Calculated properties

Formula  Symmetry  Method  Remark  Result
scheelite ErVO4  -  r2SCAN  4f moments left out  net magnetic moment 0.00 μB per formula unit
AlMo7Si15PO48  P1  r2SCAN+U  the magnetic order is undecided  magnetic moment per formula unit 6.00 μB
Ca5Cu2Cd  I4/mcm  PBE  -  total spin moment 0.00 μB/formula unit
Cr3N  P-6m2  r2SCAN-L  another spin order may be lower  net moment per formula unit 1.10 μB
CsSn9Se12S6  P-3m1  r2SCAN+rVV10  -  magnetic moment 0.00 μB/formula unit
Ti2FeN  R-3m  optB88-vdW  other calculations of this phase find no net moment  total magnetic moment 0.66 μB/formula unit
Co2PtPdNi8  Pm  PBE  another spin order may be lower  net magnetic moment 9.45 μB per formula unit
Fe2PdB2  P4/mbm  rMS-RPBEl  another spin order may be lower  magnetic moment 4.44 μB/formula unit
Sc11Ga20CrO48  P1  r2SCAN  the magnetic order is undecided  total magnetic moment per formula unit 3.00 μB
Pd9B  Cm  r2SCAN  the magnetic order is undecided  total spin moment 1.07 μB/formula unit
TiAg  Pm-3m  PBEsol  doubtful; another spin order may be lower  total magnetic moment 0.98 μB per formula unit
Na2TlAgF6  R3  HSE06  -  magnetic moment per formula unit 0.00 μB